First-principles data

compound & space group & functional & result \\
\hline
YMoO₃ & Pnma, #62 & r2SCAN & mean atomic spin moment of molybdenum including its induced spin density 2.7 μ_B \\
WNiRh₆ & C2/m, #12 & r2SCAN & mean atomic spin moment of nickel including its induced spin density 0.76 μ_B \\